Computed values

When FeHfSi3 [Cmmm] is calculated with DFT (r2SCAN), the volume is 14.8 Å³/atom.
When K3FrH4 [I4/mmm] is calculated with hybrid DFT (HSE06), the theoretical least direct gap is 3.30 eV, the theoretical band gap with spin-orbit coupling is 3.16 eV and the theoretical least direct gap with spin-orbit coupling is 3.16 eV.